PbZrO3 [P21/c] by r2SCAN meta-GGA → Pb 6s electron count per atom (filled states) 1.8, centroid of the occupied Pb 6s PDOS (E_VBM = 0) -5.45 eV, Pb 6p electron count per atom (filled states) 1.0, centroid of the occupied Pb 6p PDOS (E_VBM = 0) -2.71 eV, Zr 4d electron count per atom (filled states) 1.7, centroid of the occupied Zr 4d PDOS (E_VBM = 0) -3.22 eV
Li4Mn3Fe3Te2O16 [Cm] by r2SCAN+U → Mn 3d electron count per atom (filled states) 5.0, centroid of the occupied Mn 3d PDOS (E_VBM = 0) -4.31 eV, Fe 3d electron count per atom (filled states) 5.8, centroid of the occupied Fe 3d PDOS (E_VBM = 0) -5.95 eV, Te 5s electron count per atom (filled states) 0.7, centroid of the occupied Te 5s PDOS (E_VBM = 0) -11.61 eV
Ta2PdS5 [C2/m] by r2SCAN meta-GGA → Pd 4d electron count per atom (filled states) 8.9, mean energy of the filled palladium 4d states measured from the Fermi level -3.09 eV, Ta 5d electron count per atom (filled states) 3.8, S 3p electron count per atom (filled states) 4.4, mean energy of the filled sulfur 3p states measured from the Fermi level -3.70 eV
RbTiVBr6 [C2/c] by r2SCAN+U+rVV10 → Br 4p electron count per atom (filled states) 5.5, centroid of the occupied Br 4p PDOS (E_VBM = 0) -2.98 eV
Ti4InSiN2 [P-6m2] by r2SCAN meta-GGA → Ti 3d electron count per atom (filled states) 2.8, mean energy of the filled titanium 3d states measured from the Fermi level -2.76 eV, In 5s electron count per atom (filled states) 1.1, mean energy of the filled indium 5s states measured from the Fermi level -6.03 eV, In 5p electron count per atom (filled states) 2.3, mean energy of the filled indium 5p states measured from the Fermi level -3.40 eV
ZrZnGa [P-6m2] by r2SCAN meta-GGA → Ga 4p electron count per atom (filled states) 2.8, mean energy of the filled gallium 4p states measured from the Fermi level -3.07 eV
PbU2S5 [P21/c] by r2SCAN meta-GGA → S 3p electron count per atom (filled states) 4.5, centroid of the occupied S 3p PDOS (E_VBM = 0) -3.01 eV
Ba3CdTe2O9 [P-3m1] by r2SCAN meta-GGA → Te 5p electron count per atom (filled states) 1.5, mean energy of the filled tellurium 5p states measured from the Fermi level -7.26 eV, O 2p electron count per atom (filled states) 5.1, mean energy of the filled oxygen 2p states measured from the Fermi level -4.54 eV
Cs3Zn2CoF9 [R-3m] by r2SCAN+U → Cs 5p electron count per atom (filled states) 6.0, centroid of the occupied Cs 5p PDOS (E_VBM = 0) -6.38 eV, Zn 3d electron count per atom (filled states) 10, centroid of the occupied Zn 3d PDOS (E_VBM = 0) -4.58 eV, Co 3d electron count per atom (filled states) 7.2, centroid of the occupied Co 3d PDOS (E_VBM = 0) -2.15 eV
NbCuAl [I4mm] by r2SCAN meta-GGA → Nb 4d electron count per atom (filled states) 4.4, mean energy of the filled niobium 4d states measured from the Fermi level -2.28 eV, Cu 3d electron count per atom (filled states) 9.7, mean energy of the filled copper 3d states measured from the Fermi level -3.89 eV, Al 3p electron count per atom (filled states) 2.4, mean energy of the filled aluminum 3p states measured from the Fermi level -3.94 eV
V12Rh3Si [Pmmm] by r2SCAN meta-GGA → V 3d electron count per atom (filled states) 4.0, mean energy of the filled vanadium 3d states measured from the Fermi level -1.82 eV, Rh 4d electron count per atom (filled states) 8.2, mean energy of the filled rhodium 4d states measured from the Fermi level -3.78 eV, Si 3p electron count per atom (filled states) 3.2, mean energy of the filled silicon 3p states measured from the Fermi level -3.87 eV
Mg2RhIrO6 [R3] by r2SCAN meta-GGA → Rh 4d electron count per atom (filled states) 7.2, mean energy of the filled rhodium 4d states measured from the Fermi level -2.88 eV, Ir 5d electron count per atom (filled states) 6.5, mean energy of the filled iridium 5d states measured from the Fermi level -4.14 eV, O 2p electron count per atom (filled states) 5.1, mean energy of the filled oxygen 2p states measured from the Fermi level -4.24 eV
WMoC [P21/c] by r2SCAN meta-GGA → W 5d electron count per atom (filled states) 4.8, mean energy of the filled tungsten 5d states measured from the Fermi level -3.82 eV, Mo 4d electron count per atom (filled states) 5.1, mean energy of the filled molybdenum 4d states measured from the Fermi level -3.54 eV, C 2p electron count per atom (filled states) 3.2, mean energy of the filled carbon 2p states measured from the Fermi level -5.86 eV
C12H25NO5 [P1] by r2SCAN+rVV10 → C 2p electron count per atom (filled states) 2.9, centroid of the occupied C 2p PDOS (E_VBM = 0) -4.11 eV, H 1s electron count per atom (filled states) 0.7, centroid of the occupied H 1s PDOS (E_VBM = 0) -4.95 eV, O 2p electron count per atom (filled states) 4.7, centroid of the occupied O 2p PDOS (E_VBM = 0) -3.06 eV
ThCo2Si2 [I4/mmm] by r2SCAN meta-GGA → Th 6d electron count per atom (filled states) 2.9, mean energy of the filled thorium 6d states measured from the Fermi level -3.01 eV, Th 5f electron count per atom (filled states) 0.6, mean energy of the filled thorium 5f states measured from the Fermi level -1.97 eV, Co 3d electron count per atom (filled states) 7.9, mean energy of the filled cobalt 3d states measured from the Fermi level -1.94 eV
HfRhIrGa [I-4m2] by r2SCAN meta-GGA → Ga 4s electron count per atom (filled states) 1.1, mean energy of the filled gallium 4s states measured from the Fermi level -7.61 eV, Ga 4p electron count per atom (filled states) 2.3, mean energy of the filled gallium 4p states measured from the Fermi level -4.08 eV
ThReB4 [Cmmm] by r2SCAN meta-GGA → B 2p electron count per atom (filled states) 2.4, mean energy of the filled boron 2p states measured from the Fermi level -4.69 eV
CaMg2Ti2O7 [Cmc21] by r2SCAN meta-GGA → Ti 3d electron count per atom (filled states) 2.0, centroid of the occupied Ti 3d PDOS (E_VBM = 0) -3.01 eV, O 2p electron count per atom (filled states) 5.1, centroid of the occupied O 2p PDOS (E_VBM = 0) -1.94 eV
C10H11ClO2 [P-1] by r2SCAN+rVV10 → C 2p electron count per atom (filled states) 2.8, centroid of the occupied C 2p PDOS (E_VBM = 0) -4.78 eV, H 1s electron count per atom (filled states) 0.7, centroid of the occupied H 1s PDOS (E_VBM = 0) -5.28 eV, O 2p electron count per atom (filled states) 4.5, centroid of the occupied O 2p PDOS (E_VBM = 0) -3.60 eV
TlAl(CO3)2 [R-3] by r2SCAN meta-GGA → C 2p electron count per atom (filled states) 1.4, centroid of the occupied C 2p PDOS (E_VBM = 0) -6.33 eV, O 2p electron count per atom (filled states) 4.8, centroid of the occupied O 2p PDOS (E_VBM = 0) -3.39 eV
SbSCl9 [R-3m] by r2SCAN+rVV10 → Sb 5s electron count per atom (filled states) 1.3, centroid of the occupied Sb 5s PDOS (E_VBM = 0) -10.30 eV, Sb 5p electron count per atom (filled states) 2.2, S 3p electron count per atom (filled states) 3.2, Cl 3p electron count per atom (filled states) 5.3, centroid of the occupied Cl 3p PDOS (E_VBM = 0) -2.09 eV
Ba3Pd9SbP2 [P-3m1] by r2SCAN meta-GGA → Sb 5p electron count per atom (filled states) 3.8, mean energy of the filled antimony 5p states measured from the Fermi level -3.32 eV, P 3p electron count per atom (filled states) 3.8, mean energy of the filled phosphorus 3p states measured from the Fermi level -4.14 eV
rock salt SnSb by r2SCAN+rVV10 → Sn 5s electron count per atom (filled states) 1.6, mean energy of the filled tin 5s states measured from the Fermi level -6.94 eV, Sn 5p electron count per atom (filled states) 2.3, mean energy of the filled tin 5p states measured from the Fermi level -3.54 eV, Sb 5s electron count per atom (filled states) 1.7, mean energy of the filled antimony 5s states measured from the Fermi level -9.15 eV
BaAgAu2Si [P4/mmm] by r2SCAN meta-GGA → Si 3p electron count per atom (filled states) 3.5, mean energy of the filled silicon 3p states measured from the Fermi level -3.93 eV